At the r2SCAN meta-GGA level, the Mössbauer hyperfine parameters of 121Sb in PaSbH2 (#166) shows a Sb Mössbauer shift δ (w.r.t. InSb) of 0.53 mm/s, an antimony nuclear quadrupole coupling e²Qq of 0.17 mm/s, an electric field gradient (EFG) V_zz at antimony nuclei of -0.38 ×10²¹ V/m² and a η_Q(Sb) of 0.00. According to r2SCAN+rVV10, the Mössbauer hyperfine parameters of 121Sb in Er5Sb3 (#193) has a Sb Mössbauer shift δ (w.r.t. InSb) of 1.75 mm/s, an antimony nuclear quadrupole coupling e²Qq of -2.86 mm/s, an electric field gradient (EFG) V_zz at antimony nuclei of 6.52 ×10²¹ V/m² and a η_Q(Sb) of 0.17. At the r2SCAN meta-GGA level, the Mössbauer hyperfine parameters of 121Sb in La4Si2Sb (#122) shows a Sb Mössbauer shift δ (w.r.t. InSb) of 1.15 mm/s, an antimony nuclear quadrupole coupling e²Qq of -3.15 mm/s, an electric field gradient (EFG) V_zz at antimony nuclei of 7.18 ×10²¹ V/m² and a η_Q(Sb) of 0.00. According to r2SCAN+rVV10, the 121Sb Mössbauer spectrum of SbNSe (P21/c) has a Sb Mössbauer shift δ (w.r.t. InSb) of -3.74 mm/s, an antimony nuclear quadrupole coupling e²Qq of 11.94 mm/s, an electric field gradient (EFG) V_zz at antimony nuclei of -27.2 ×10²¹ V/m² and a η_Q(Sb) of 0.63. At the r2SCAN meta-GGA level, the 121Sb Mössbauer spectrum of Pd2CuSb (Fm-3m) shows a Sb Mössbauer shift δ (w.r.t. InSb) of 1.27 mm/s and an antimony nuclear quadrupole coupling e²Qq of 0.00 mm/s. According to r2SCAN meta-GGA, the 121Sb Mössbauer spectrum of IrSbAs (P21/c) has a Sb Mössbauer shift δ (w.r.t. InSb) of 0.33 mm/s, an antimony nuclear quadrupole coupling e²Qq of -5.53 mm/s, an electric field gradient (EFG) V_zz at antimony nuclei of 12.6 ×10²¹ V/m² and a η_Q(Sb) of 0.85. At the r2SCAN meta-GGA level, the 121Sb Mössbauer spectrum of TiVSb (I4/mmm) shows a Sb Mössbauer shift δ (w.r.t. InSb) of 2.40 mm/s, an antimony nuclear quadrupole coupling e²Qq of 0.69 mm/s, an electric field gradient (EFG) V_zz at antimony nuclei of -1.56 ×10²¹ V/m² and a η_Q(Sb) of 0.00. According to r2SCAN meta-GGA, the Mössbauer hyperfine parameters of 121Sb in CoAuSb2 (#164) has a Sb Mössbauer shift δ (w.r.t. InSb) of -0.35 mm/s, an antimony nuclear quadrupole coupling e²Qq of -4.29 mm/s, an electric field gradient (EFG) V_zz at antimony nuclei of 9.78 ×10²¹ V/m² and a η_Q(Sb) of 0.00. According to r2SCAN+rVV10, the Mössbauer hyperfine parameters of 121Sb in Ag2MgSbS4 (#82) has a Sb Mössbauer shift δ (w.r.t. InSb) of -4.54 mm/s, an antimony nuclear quadrupole coupling e²Qq of 0.56 mm/s, an electric field gradient (EFG) V_zz at antimony nuclei of -1.28 ×10²¹ V/m² and a η_Q(Sb) of 0.00. According to r2SCAN+rVV10, the Mössbauer hyperfine parameters of 121Sb in BaLa2Sb2 (#127) has a Sb Mössbauer shift δ (w.r.t. InSb) of 1.17 mm/s, an antimony nuclear quadrupole coupling e²Qq of 1.95 mm/s and an electric field gradient (EFG) V_zz at antimony nuclei of -4.45 ×10²¹ V/m². At the r2SCAN+rVV10 level, the Mössbauer hyperfine parameters of 121Sb in Ba2Au2BiSb (#187) shows a Sb Mössbauer shift δ (w.r.t. InSb) of 0.83 mm/s, an antimony nuclear quadrupole coupling e²Qq of 12.23 mm/s, an electric field gradient (EFG) V_zz at antimony nuclei of -27.9 ×10²¹ V/m² and a η_Q(Sb) of 0.00. According to r2SCAN+rVV10, the 121Sb Mössbauer spectrum of BaRhBiSb (Cmcm) has a Sb Mössbauer shift δ (w.r.t. InSb) of -0.54 mm/s, an antimony nuclear quadrupole coupling e²Qq of -12.85 mm/s, an electric field gradient (EFG) V_zz at antimony nuclei of 29.3 ×10²¹ V/m² and a η_Q(Sb) of 0.59. According to r2SCAN meta-GGA, the 121Sb Mössbauer spectrum of Zr5Sb (Cmmm) has a Sb Mössbauer shift δ (w.r.t. InSb) of 2.52 mm/s, an antimony nuclear quadrupole coupling e²Qq of 0.46 mm/s, an electric field gradient (EFG) V_zz at antimony nuclei of -1.04 ×10²¹ V/m² and a η_Q(Sb) of 0.53.